Calculated properties

AgCuGa2Se4 (No. 82), Cu_{Ga} center, Wyck. 2d, x/a = 0, y/b = 0.5, z/c = 0.75 | hybrid DFT (HSE06) | transition level ε(-/2-) measured from the VBM: 0.89 eV | transition level ε(-/2-) measured down from the CBM: 0.42 eV
CsBrCl2 (No. 194) | mTASK | calculated lowest direct band-gap energy E_dir: 3.691 eV